{"formula": "ordered Si0.5Ge0.375Sn0.125", "sg": "Cm", "case": "(001)-plane biaxial strain: -1%", "xc": "PBEsol", "cell volume per atom [A^3/atom]": 23}
{"formula": "AgGeF6", "sg": "C2/m", "xc": "r²SCAN+rVV10", "distance to the convex hull [meV/atom]": 31, "E_coh [eV atom⁻¹]": 3.72, "theoretical density [g/cc]": 4.54}
{"formula": "La4O4Se2S", "sg": "Amm2", "xc": "r2SCAN", "electron occupation of the 4p subshell per selenium atom": 4.3, "band center ε_4p − E_VBM of occupied Se states [eV]": -2.08, "electron occupation of the 3p subshell per sulfur atom": 4.8, "band center ε_3p − E_VBM of occupied S states [eV]": -1.46}
{"formula": "ordered Ta1.5Nb0.5W", "sg": "P4/mmm", "xc": "r²SCAN+SOC", "cell volume per atom [A^3/atom]": 17}
{"formula": "LaAgC", "sg": "P4/nmm", "case": "on the lattice of LaAgO", "xc": "PBEsol", "density of states within about 0.2 eV of the Fermi energy [states/eV per atom]": 0.478}
{"formula": "K2PbNpS4", "sg": "P2/m", "xc": "r²SCAN+rVV10", "effective mass of electrons along the crystallographic b axis [mₑ]": 4.8}
{"formula": "NaCa2MoF8", "sg": "Cmmm", "xc": "r²SCAN+U", "Mo–F nearest-neighbor distance [Å]": 2.06, "Na–F nearest-neighbor distance [Å]": 2.18, "Ca–F nearest-neighbor distance [Å]": 2.20}
{"formula": "LaV(PO4)2", "sg": "C2", "case": "temp. 300 K", "xc": "r²SCAN+U", "Λ_median of heat-carrying phonons [nm]": 12, "median heat-carrier speed [km s⁻¹]": 3.0, "median phonon scattering time for heat-carrying modes [ps]": 4.3}